Computed values

Ca3Pt4Ge4 (space group Immm, No. 71) | DFT (r2SCAN) | volume: 20 Å³/atom
Ba2AuIn3 (space group Cm), at 2 GPa | DFT (r2SCAN) | volume: 30 Å³/atom
Sr4Sc4In3Ga (space group I4mm, No. 107), +2% axial strain in the [110] direction | DFT (r2SCAN) | volume: 32 Å³/atom
thallium(III) oxychloride (TlOCl) (space group Pmmn, No. 59) | r²SCAN+rVV10 | volume: 21 Å³/atom